Within r²SCAN+rVV10, UCeBa2Se6 (space group P21/c) is found to have a states at Fermi level with spin-orbit coupling of 0.68 per eV per atom. UCoO4 (space group Imma) was studied in r²SCAN+U, where its energy above hull equals 10 meV/atom and its density equals 8.10 g/cm³. GaZn2Mg3Y3 (space group P-62m) was studied in r2SCAN, where its electrons per atom (filled shells, Ga 4p) equals 3.4 and its band centre from the Fermi level (filled shells, Ga 4p) equals -2.04 eV. C4H14F5InN2 (space group Ibam) was studied in r²SCAN+rVV10, where its distance to the next valence band equals 0.00 eV. Within r²SCAN+rVV10, SiLaOxNy glass (Si:La = 63:37, O:N = 70:30) (remark: a learned potential made the glass) is found to have a harmonic heat capacity (500 K) of 0.572 J/(g K) and a harmonic heat capacity (600 K) of 0.602 J/(g K). Al2InSc3N6 (space group P-3m1) (using the Sc3GaAl2N6 cell parameters) was studied in HSE06+BSE, where its refractive index at 589 nm with excitons equals 2.809. Within r²SCAN+rVV10, AlAg4Y3S8 (space group C2/m) is found to have a shear modulus of 19.7 GPa, a Young's modulus of 53.3 GPa, a Poisson ratio of 0.35, a density of 4.95 g/cm³, a hydrostatic bulk modulus of 46.6 GPa and a universal anisotropy index of 4.9. Within r²SCAN with spin–orbit coupling, conduction electrons in germanium(II) sulfide (space group P21/m) (remark: The undoped crystal's own electrons and holes change the coefficient by 10 μV/K or more up to 10¹⁹ per cm³ at 600 K and up to 10¹⁹ at 900 K, and the second set's often at heavier doping and lower temperature too. Those values hang on the gap, and on giving electrons and holes the same relaxation time. r2SCAN usually makes a gap too narrow. HSE06 gives these bands a gap of 0.47 eV) is found to have a highest power factor over relaxation time (with a coefficient of at least 100 microvolt per K, 600 K) of 7.7 ×10¹⁰ W/(m K² s) and a highest power factor over relaxation time (with a coefficient of at least 100 microvolt per K, 900 K) of 17 ×10¹⁰ W/(m K² s). BaZn3 (space group Cmcm) was studied in r2SCAN, where its formation energy equals -0.23 eV/atom. Within r2SCAN, MgNaK2F6 (space group Fm-3m) is found to have a unscreened plasma energy of free electrons of 1.15 eV, a lowest plasmon of 1.13 eV, a width of clear window above plasmon of 10.40 eV, a sunlight absorbed by an opaque piece of 88 %, a daylight through a 10 nm film of 100 % and a mean interband ε2 from 800 to 2500 nm of 0.63. Within r²SCAN+rVV10, In5AgTe8 (space group C2) is found to have a volume of 34.9 Å³/atom. Within r²SCAN+rVV10, Cm2SeCl4 (space group C2/c) is found to have a band centre from the valence band top (filled shells, Cl 3p) of -2.95 eV.